DFT results

Q: What does WC give for NiAu3 [P4/mmm]?
A: The unit cell volume is 62.63 Å³, the number of formula units Z is 1 and the volume per atom is 15.66 Å³.

Task: estimate the r2SCAN meta-GGA result for GdTe3 [Cmcm].
Answer: cell volume (Z = 4) 500.5 Å³ and volume per atom 31.28 Å³

Q: What does r2SCAN+rVV10 give for ilmenite-type KSbO3?
A: The volume of the conventional unit cell (hexagonal axes) is 455.1 Å³ and the number of atoms in the cell is 30.

Task: estimate the r2SCAN meta-GGA result for HfAs8O18 [C2/c].
Answer: unit-cell volume (108 atoms) 1483 Å³ and volume per atom 13.73 Å³

Task: estimate the r2SCAN meta-GGA result for MnB2 [P6/mmm] (remark: not the ground state; doubtful).
Answer: unit cell volume 23.86 Å³ and number of formula units Z 1

Q: What does r2SCAN meta-GGA give for Mo2VSi3 [Amm2]?
A: The unit cell volume is 164.4 Å³ and the number of formula units Z is 2.

Q: What does AM05 give for Rb5Li6B11O22 [C2]?
A: The cell volume V (88 atoms) is 1118 Å³.

Q: What does r2SCAN+rVV10 give for PdTeSe4 [P-1]?
A: The volume of the unit cell (Z = 1) is 149.8 Å³.

Task: estimate the r2SCAN meta-GGA result for Hf4AuSnN2 [P-6m2].
Answer: unit cell volume 129.7 Å³ and number of formula units Z 1

Task: estimate the r2SCAN+rVV10 result for WSSe [P3m1].
Answer: volume of the unit cell (12 atoms) 232.2 Å³

Q: What does rev-vdW-DF2 give for MgTaRh2 [Fm-3m]?
A: The volume of the unit cell (16 atoms) is 247.5 Å³ and the volume per atom is 15.47 Å³.

Q: What does DFT (PBEsol) give for Sr2Zr2Se3Te3 [Amm2]?
A: The unit cell volume is 593.6 Å³, the number of formula units Z is 2 and the volume per atom is 29.68 Å³.